Simulation summary

## rhodium monoarsenide [Pnma]
PBEsol with the coupling to phonons results
Sommerfeld coefficient: 3.08 mJ/(mol K²)

## Hf$_{2}$GaC [P6$_{3}$/mmc]
PBEsol with the coupling to phonons results
Sommerfeld coefficient: 3.23 mJ/(mol K²)

## rock-salt ScSe [Fm-3m]
PBEsol with the coupling to phonons results
Sommerfeld coefficient: 5.42 mJ/(mol K²)

## PaSn$_{4}$ [P4/mmm]
PBEsol with the coupling to phonons results
Sommerfeld coefficient: 13.13 mJ/(mol K²)